W
functional: MS2
volume of the conventional unit cell: 31.20 Å³
number of atoms in the cell: 2
volume per atom: 15.60 Å³

Ca2TiO4 (space group Pbam)
functional: vdW-DF3-opt1
cell volume (Z = 2): 167.3 Å³

red bronze KMo3O9 (space group C2/m)
functional: r2SCAN+D3
cell volume V: 694.2 Å³
number of atoms in the cell: 52

Ba2SrCa (space group F-43m)
functional: PET-MAD-S 1.6 (machine-learned potential)
unit cell volume: 887.1 Å³
number of formula units Z: 4
volume per atom: 55.44 Å³